We ran DFT (PBE) on Ag2BaGeSe4 [I222] and found that its cell volume is 446.9 Å³ and its number of formula units Z is 2.
When VSn2O6 [P21, No. 4] is calculated with r²SCAN+U+rVV10, the cell volume (Z = 2) is 202.3 Å³.
When Ga5BeMg3 [P-62m, No. 189] is calculated with r2SCAN meta-GGA, the cell volume (9 atoms) is 152.6 Å³ and the volume per atom is 16.96 Å³.
We ran r2SCAN meta-GGA on Pt8YP2 [C2/m, No. 12] and found that its cell volume is 356.6 Å³ and its number of formula units Z is 2.